Simulation summary

LaNb$_{2}$O$_{6}$ (space group Pnma)
functional: r2SCAN
formation energy: -3.19 eV/atom

BaMgAu$_{2}$In$_{2}$ (space group P$\bar{3}$m1)
functional: r2SCAN
lowest optical phonon at the zone centre (negative if imaginary): 41.94 cm⁻¹

C$_{2}$H$_{8}$Cl$_{2}$CuN$_{4}$ (space group C2/c), (11$\bar{1}$) surface plane, top layer 3 N, then H$_{2}$N, from the bulk band edges
functional: r2SCAN+rVV10
surface ionization energy: 6.46 eV

La$_{2}$CuAu (space group P2$_{1}$/m)
functional: r2SCAN
electrons per atom (filled shells, Au 5d): 9.5
band centre from the Fermi level (filled shells, Au 5d): -5.17 eV